First-principles data

r²SCAN gives a (10-2)-oriented surface of ZnSc8Hf6N15 (space group C2/m, #12) an E_surf of 1.47 J m⁻². r²SCAN gives the (101) surface of Rh2CrSn (space group I4/mmm) (ending in half a plane of Cr over Rh) an E_surf of 2.02 J m⁻². LDA predicts that a (010)-oriented surface of CsTlCu2Cl4 (space group I222, #23) (11.9 Å thick film) (remark: doubtful: it includes the strain energy of another functional's geometry) has an E_surf of 0.18 J m⁻². r²SCAN predicts that a (110)-oriented surface of SrRh2Ga2 (space group Fddd, #70) has an E_surf of 1.19 J m⁻². r²SCAN gives a (110)-oriented surface of Ag2AlTe3 (space group Cc, #9) an E_surf of 0.25 J m⁻². r²SCAN gives a (100)-oriented surface of Tl2Ga4Te9 (space group P4/m, #83) an E_surf of 0.18 J m⁻². PBEsol predicts that the (100) surface of LaRhSn2 (space group Cmcm) (11.3 Å film) has an E_surf of 1.16 J m⁻². r2SCAN+U predicts that a (10-11)-oriented surface of rhombohedral lanthanum cobalt manganite (half a layer of Co termination above O) has an E_surf of 1.54 J m⁻².